Computed values

[r2SCAN+rVV10] In2PrCl5 (space group Pnma, no. 62): cV(298 K) = 0.352 J/(g K)
[r2SCAN+rVV10] antimony telluroiodide (space group C2/m, no. 12): cV(298 K) = 0.195 J/(g K)
[r2SCAN+rVV10] Tl3BSe3 (space group P21/m): cV(298 K) = 0.186 J/(g K)
[r²SCAN] BiSc3S6 (space group P21/m): cV(298 K) = 0.424 J/(g K)
[r2SCAN+rVV10] SnCa2I6 (space group P-31m, no. 162): cV(298 K) = 0.229 J/(g K)
[r²SCAN] K2HgCl4·H2O (space group Pbam): cV(298 K) = 0.470 J/(g K)
[r²SCAN] Sr2CaTeO6 (space group P21/c): cV(298 K) = 0.449 J/(g K)
[r2SCAN+U] 12R-CrNaCs2F6: cV(298 K) = 0.481 J/(g K)
[r²SCAN] bismuth copper oxysulfide (space group P4/nmm, no. 129): cV(298 K) = 0.284 J/(g K)
[r2SCAN+rVV10] ordered Hg0.25Zn0.75Te (space group Pmn21, no. 31): cV(298 K) = 0.213 J/(g K)
[r²SCAN] eitelite Na2MgC2O6: cV(298 K) = 0.937 J/(g K)
[r²SCAN] ErAl3(BO3)4 (space group R32): cV(298 K) = 0.599 J/(g K)
[r2SCAN+rVV10] SnCl2·2H2O (space group P21/c, no. 14): cV(298 K) = 0.602 J/(g K)
[r²SCAN] cesium phosphate (space group Pnma, no. 62): cV(298 K) = 0.316 J/(g K)
[r²SCAN] TiSc2O5 (space group Pnma, no. 62): cV(298 K) = 0.690 J/(g K)
[r2SCAN+rVV10] Hg5CsCl11 (space group C2/m, no. 12): cV(298 K) = 0.265 J/(g K)
[r2SCAN+U] NiLaB3O7 (space group Cmme, no. 67): cV(298 K) = 0.504 J/(g K)
[r2SCAN+rVV10] Pb3O4BF (space group Pbcm, no. 57): cV(298 K) = 0.246 J/(g K)
[r2SCAN+U] Cr2PdO6 (space group Pnnm, no. 58): cV(298 K) = 0.518 J/(g K)
[r²SCAN] Sc2CuB4O10 (space group P21/c, no. 14): cV(298 K) = 0.679 J/(g K)
[r2SCAN+rVV10] Ba4O3 (space group P-43m): cV(298 K) = 0.273 J/(g K)
[r²SCAN] Ca2BaO3 (space group P-3m1, no. 164): cV(298 K) = 0.498 J/(g K)
[r²SCAN] ordered Hf0.5Ti0.5SiO4 (space group I-4m2, no. 119): cV(298 K) = 0.483 J/(g K)
[r²SCAN] BaY2O4 (space group Cmcm): cV(298 K) = 0.391 J/(g K)